Simulation summary

P-3m1 Ta2C(0001) on P63mc GaN(10-10) was studied in r2SCAN+rVV10 with HSE06 band edges (remark: this method failed a lab check: a barrier's change between two metals on one substrate), where its Schottky barrier height for electrons equals 1.15 eV and its Schottky barrier height for holes equals 2.05 eV.
Within r2SCAN with HSE06 band edges, ZrNi3 deposited on Ga2AsP (110) (remark: this method failed its lab check) is found to have a Schottky barrier height for electrons of 1.02 eV and a Schottky barrier height for holes of 0.79 eV.
LaNi3 deposited on aluminum nitride (000-1) was studied in r2SCAN with HSE06 band edges (remark: this method failed its lab check), where its Schottky barrier height for electrons equals 2.79 eV and its Schottky barrier height for holes equals 2.82 eV.
Within r2SCAN+rVV10 with HSE06 band edges, ML arsenene supported on niobium carbide (100) (remark: this method failed a lab check: a barrier's change between two contacts, against spectra) is found to have a Schottky barrier height for electrons of 0.289 eV and a Schottky barrier height for holes of 1.815 eV.
Lu3Si5 deposited on indium arsenide (100) was studied in r2SCAN with HSE06 band edges (remark: this method failed a lab check: a barrier's change between two contacts on one III–V crystal; this method failed a lab check: a barrier's change between two nitrides or other such compounds on Si or Ge), where its Schottky barrier height for electrons equals -0.48 eV and its Schottky barrier height for holes equals 0.73 eV.
Within r2SCAN+rVV10 with HSE06 band edges, P63/mmc AuSn(0001) on P63/mmc BN(0001) (remark: this method failed a lab check: a barrier's change between two metals on one substrate) is found to have a Schottky barrier height for electrons of 2.86 eV and a Schottky barrier height for holes of 2.66 eV.
Within r2SCAN+rVV10 with HSE06 band edges, a cubic tetrairon nitride (100)/tetragonal CuBSe2 (101) Schottky contact (remark: this method failed a lab check: a barrier's change between two metals on one substrate) is found to have a Schottky barrier height for electrons of 1.54 eV and a Schottky barrier height for holes of 0.81 eV.
a tungsten (110) [Im-3m]/cubic lanthanum hafnate (110) Schottky contact was studied in r2SCAN+rVV10 with HSE06 band edges (remark: this method failed a lab check: a barrier's change between two metals on one substrate), where its Schottky barrier height for electrons equals 2.29 eV and its Schottky barrier height for holes equals 3.61 eV.
Within r2SCAN+rVV10 with HSE06 band edges, a cubic TiRe (100)/tetragonal zinc indium telluride (100) Schottky contact (remark: this method failed a lab check: a barrier's change between two metals on one substrate) is found to have a Schottky barrier height for electrons of 1.08 eV and a Schottky barrier height for holes of 0.362 eV.
Within r2SCAN meta-GGA, O substituting for P at the Au(001)/InP(001) interface (sheet concentration of 1.43×10¹⁴ atoms/cm²) (remark: an idealized interface; this method failed its lab check on Si and Ge) is found to have a Schottky barrier height for electrons, φBn of 0.18 eV and a hole barrier height of 0.85 eV.
VZn3 deposited on H-terminated diamond (110) was studied in r2SCAN with HSE06 band edges (remark: this method failed its lab check), where its Schottky barrier height for electrons equals 4.83 eV and its Schottky barrier height for holes equals 0.47 eV.
Within r2SCAN+rVV10 with HSE06 band edges, a hexagonal Ta2AlC (0001)/gallium selenide (0001) [P6_3/mmc] Schottky contact (remark: this method failed a lab check: a barrier's change between two metals on one substrate) is found to have a Schottky barrier height for electrons of 1.39 eV and a Schottky barrier height for holes of 0.407 eV.